compound & symmetry & method & result \\
\hline
Hf$_2$CoGa & P2$_1$/m & r²SCAN & volume of the conventional unit cell 138.4 Å³; number of atoms in the cell 8 \\
TaB$_3$ & C2/m & GGA-PBEsol & volume of the conventional unit cell 155.6 Å³; number of formula units Z 4 \\
KCs$_2$F$_3$ & I4/mmm & r²SCAN & volume of the conventional unit cell (12 atoms) 375.5 Å³ \\
Mo$_2$ReB$_2$ & P4/mbm & GGA-PBE & volume of the conventional unit cell (Z = 2) 113.1 Å³; volume per atom 11.31 Å³ \\
C5H5NTe3 & P-1 & rVV10 & volume of the conventional unit cell (Z = 2) 423.2 Å³ \\
RbC & P-62m & r²SCAN & volume of the conventional unit cell (Z = 6) 329.0 Å³ \\
Ru$_4$Au$_5$ & I4/mmm & HSE & volume of the conventional unit cell (Z = 2) 282.4 Å³ \\
C$_{18}$H$_{13}$Cl$_2$N$_3$OS & P-1 & r2SCAN+rVV10 & volume of the conventional unit cell 795.0 Å³; number of formula units Z 2 \\
KCuTe$_2$ & I-4m2 & r2SCAN+rVV10 & volume of the conventional unit cell 227.0 Å³; number of formula units Z 2 \\
MgTi4Ag2Zn & R-3m & GGA-PBEsol & volume of the conventional unit cell (hexagonal axes) 403.0 Å³; number of atoms in the cell 24; volume per atom 16.79 Å³ \\
TiB & Cmcm & r²SCAN & volume of the conventional unit cell 84.91 Å³; number of atoms in the cell 8 \\
K3RbBeP2 & R3m & DFT-LDA & volume of the conventional unit cell (hexagonal axes, 21 atoms) 637.8 Å³ \\
C$_{10}$H$_6$Se$_2$ & P-1 & PET-OMat-S+D3(BJ) (machine-learned potential) & volume of the conventional unit cell 423.5 Å³; number of formula units Z 2; volume per atom 11.76 Å³ \\
ZrCo$_2$P$_2$ & P-3m1 & GGA-PBEsol & volume of the conventional unit cell (5 atoms) 68.35 Å³ \\
Zr$_2$N$_2$O & I4/mmm & SevenNet-l3i5 (machine-learned potential) & volume of the conventional unit cell (Z = 2) 183.1 Å³ \\
InPS$_4$ & I-4 & PBE+D3 & volume of the conventional unit cell 284.4 Å³; number of atoms in the cell 12 \\